r2SCAN+U, at the ground state's structure gives SrBaSF2 [Amm2, No. 38] an estimated EC − E_5d(Ce³⁺) of 0.64 eV.
PBEsol, at the ground state's structure gives LaSI [Pbca] an estimated EC − E_5d(Ce³⁺) of 0.05 eV.